Simulation summary

r2SCAN predicts that the (20-1) facet of Sr2Ca(BO3)2 [No. 12] (O termination above B) has a vertical relaxation of surface oxygen (negative towards the centre of the slab) of -0.28 angstrom.